First-principles data

Crystal, Symmetry, Method, Result
Mg2Sb2SeS3I2, Cm, DFT (r2SCAN), unit cell volume 527.5 Å³; number of formula units Z 2
YNi3ZnAl, P2/m, r2SCAN+SOC, unit cell volume (6 atoms) 87.10 Å³
CsMg4PAs2, No. 123, vdW-DF3-opt1, volume of the conventional unit cell 204.7 Å³; number of formula units Z 1; volume per atom 25.58 Å³
Ir4As4TeSe3, R3, mBEEF, "volume of the unit cell (hexagonal axes, 36 atoms) 639.2 Å³"